First-principles data

CuAu2In in P4/mmm | PET-OMat-S (machine-learned potential) | mean atomic volume 17.5 Å^3/atom
LaAu2O4 in I41/a, no. 88 | DFT-r2SCAN | E_hull 56 meV atom⁻¹ | E_coh 4.64 eV atom⁻¹ | mass per unit volume 10.04 g/cc | energy of formation including the spin-orbit interaction -1.493 eV atom⁻¹